First-principles data

compound & space group & system & method & remark & formation energy [eV per atom] \\
\hline
Sr5Pt4 & C2/m & - & DFT-PBEsol & - & -0.67 \\
Cu$_{6}$GeS$_{9}$Si$_{2}$ & Imm2, #44 & - & DFT-r2SCAN & - & -0.50 \\
Ti-Ta-Fe-Al compound TiTa$_{2}$Fe$_{8}$Al & P3m1, #156 & - & DFT-r2SCAN & - & -0.13 \\
indium niobium oxide (InNbO$_{4}$) & C2/m, #12 & - & DFT-r2SCAN & - & -2.46 \\
SnSc4Te7 & P-3m1 & - & DFT-r2SCAN & doubtful: it includes the strain energy of another functional's geometry & -1.19 \\
TiRhPtZn & I-4m2 & - & PET-OMat-S (machine-learned potential) & - & -0.80 \\
lithium ruthenium oxide (Li$_{3}$RuO$_{4}$) & P2/c, #13 & - & DFT-r2SCAN & - & -1.81 \\
LaCePt8 & P4/mmm & 1 + 1 superlattice & optPBE-vdW & - & -0.60 \\
La-Pd-Au-Zn compound La$_{2}$Pd$_{4}$AuZn$_{3}$ & P$\bar{4}$m2, #115 & - & DFT-r2SCAN & - & -0.67 \\
Ca-In-Al compound Ca$_{4}$InAl & C2/c, #15 & - & DFT-r2SCAN & - & -0.30 \\
Ba2AgGa4Al3 & P-4m2 & - & DFT-r2SCAN & - & -0.39 \\
MoS$_{2}$Se$_{2}$Ta & P2/m, #10 & two-dimensional (2D) nanosheet, 1 layer & DFT (LDA) & doubtful: it includes the strain energy of another functional's geometry & -0.89 \\
lanthanum indium sulfide (LaInS$_{3}$) & Cmc2$_{1}$, #36 & - & PET-OMAD-S+D3(BJ) (machine-learned potential) & - & -1.32 \\
CuCoPdO4 & Imma & - & r2SCAN+U & - & -0.88 \\
sodium indium gallium hydride (Na$_{2}$InGaH$_{4}$) & Amm2, #38 & - & r2SCAN+D4 & doubtful: it includes the strain energy of another functional's geometry & -0.16 \\
CuBe2BS4 & Pmn21 & - & r2SCAN+rVV10 & - & -0.85 \\
KTA (AsKO$_{5}$Ti) & - & - & r2SCAN+D3 & - & -2.37 \\
C20H24N2O6 & P-1 & - & r2SCAN+rVV10 & - & -0.32 \\
Al$_{2}$As$_{2}$GaSb & P3m1, #156 & - & DFT-HSE06 & - & -0.43 \\
potassium gold vanadium sulfide (K$_{2}$AuVS$_{4}$) & Fddd, #70 & - & r2SCAN+rVV10 & - & -1.03 \\
Y3Rh8Ga3 & Pm-3m & - & DFT-r2SCAN & - & -0.54 \\
tantalum niobium sulfide (Ta$_{3}$NbS$_{8}$) & R$\bar{3}$m, #166 & - & r2SCAN+rVV10 & - & -1.18 \\
LiNaTa2O6 & Amm2 & - & DFT-PBEsol & - & -2.70 \\
Ga5N2PAs2 & R3m & - & DFT-HSE06 & doubtful: it includes the strain energy of another functional's geometry & -0.20 \\